Simulation summary

Calculations on Mg2CaZnO4 (Pmm2) with rigid-ion Morse (force field) (remark: doubtful: the cell and its end members may not have kept one structure) yield an excess enthalpy over a mechanical mixture of Pmmn MgZnO2 and Pmmn MgCaO2 of 62.49 meV/atom.